orthorhombic intermetallic Ni5SnBi [Cmcm, No. 63] | DFT (r2SCAN) | unit cell volume (Z = 4) 417.5 Å³
WMoSe4 [Pmmn] | DFT (LDA) | unit cell volume 237.9 Å³ | number of formula units Z 2
monoclinic Sc5SiSe4S [C2/m, No. 12] | DFT (r2SCAN) | unit cell volume 476.2 Å³ | number of formula units Z 2
orthorhombic mercury sulfide (HgS) [Pmmn, No. 59] | Stillinger-Weber (force field) | unit cell volume (12 atoms) 346.2 Å³
cubic intermetallic GdRh [Pm-3m, No. 221] | HSEsol | unit cell volume 39.92 Å³ | number of atoms in the cell 2
MgAgAs-type ErPdSb | hybrid DFT (HSE06) | unit cell volume (Z = 4) 276.2 Å³
cubic scandium aluminum nitride (Sc3AlN4) [Pm-3m, No. 221] | WC | unit cell volume 84.95 Å³ | number of formula units Z 1 | volume per atom 10.62 Å³
GaZr4Sn3Te2Se2 [Pm] | DFT (r2SCAN) | unit cell volume (Z = 1) 274.8 Å³ | volume per atom 22.90 Å³
orthorhombic cadmium zinc telluride (CdZnTe2) [Amm2, No. 38] | DFT-PBEsol | unit cell volume 214.5 Å³ | number of formula units Z 2 | volume per atom 26.81 Å³
monoclinic Pb2Mn2S3Te [Pm, No. 6] | MACE-MPA-0 (machine-learned potential) (remark: not the ground state) | unit cell volume 231.8 Å³ | number of atoms in the cell 8
antifluorite Na2Se | MACE-MPA-0+D3(BJ) (machine-learned potential) | unit cell volume 303.7 Å³ | number of formula units Z 4
NaGa2H7 [R-3c] | DFT (r2SCAN) | unit cell volume (hexagonal axes) 960.6 Å³ | number of atoms in the cell 60
orthorhombic LiSH [Ama2, No. 40] | SevenNet-l3i5 (machine-learned potential) | unit cell volume 194.4 Å³ | number of atoms in the cell 12
tetragonal ordered PbS0.25Se0.75 [P4/mmm, No. 123] | PET-OMat-S (machine-learned potential) | unit cell volume 234.5 Å³ | number of atoms in the cell 8
cubic intermetallic Ti2MoIr [Fm-3m, No. 225] | DFT (r2SCAN) | unit cell volume 240.6 Å³ | number of formula units Z 4
orthorhombic lead magnesium tin selenide (PbMgSnSe3) [Imm2, No. 44] | MACE-MPA-0 (machine-learned potential) | unit cell volume 318.7 Å³ | number of atoms in the cell 12 | volume per atom 26.55 Å³
orthorhombic barium iron fluoride (BaFeF4) [Cmc21, No. 36] | r2SCAN+U | unit cell volume 366.0 Å³ | number of atoms in the cell 24
orthorhombic ordered BaGe1.5Si0.5 [Fmmm, No. 69] | DFT (r2SCAN) | unit cell volume (48 atoms) 1343 Å³ | volume per atom 27.98 Å³
cubic intermetallic HfMo2Al [Fm-3m, No. 225] | DFT (r2SCAN) | unit cell volume 266.7 Å³ | number of atoms in the cell 16 | volume per atom 16.67 Å³
rhombohedral thallium bismuth sulfide (TlBiS2) [R-3m, No. 166] | PET-OMAD-S (machine-learned potential) | unit cell volume (hexagonal axes, Z = 3) 312.6 Å³
rhombohedral Cd3S2Se [R3m, No. 160] | N12 | unit cell volume (hexagonal axes) 468.4 Å³ | number of formula units Z 3
monoclinic cobalt tantalum oxide (CoTaO4) [C2/m, No. 12] | r2SCAN+U | unit cell volume 281.8 Å³ | number of formula units Z 4
hexagonal niobium nitride (NbN) [P63mc, No. 186] | DFT-PBE | unit cell volume (4 atoms) 52.60 Å³
orthorhombic intermetallic Ni3Co3Sn2 [Pmm2, No. 25] | DFT-PBE | unit cell volume 104.1 Å³ | number of atoms in the cell 8 | volume per atom 13.01 Å³